Computed values

Ni₂CoSi₃P₆ [No. 5]
functional: DFT (r2SCAN)
mean Ni–neighbor distance (4 nearest neighbors): 2.186 Å
mean Co–neighbor distance (4 nearest neighbors): 2.154 Å